Calculated properties

At the DFT (PBE) level, the cesium zirconium chloride Cs3Zr2Cl9 (space group #167) (compare: mixture) shows a volume per atom (PBE) of 33.52 Å3/atom and a formation energy (DFT-PBE) of -1.971 eV/atom.
At the DFT (PBE) level, MgCo2NiC (space group P4/mmm) (compare: mixture) shows a volume per atom (PBE) of 10.81 Å3/atom, a formation energy (DFT-PBE) of -0.096 eV/atom and a highest PBE-calculated magnetic moment on any atom of 0.00 Bohr magnetons.
According to DFT (PBE), SrCoOSe (space group #186) (compare: mixture) has a volume per atom (PBE) of 20.05 Å3/atom, a formation energy (DFT-PBE) of -1.464 eV/atom and a highest PBE-calculated magnetic moment on any atom of 1.95 Bohr magnetons.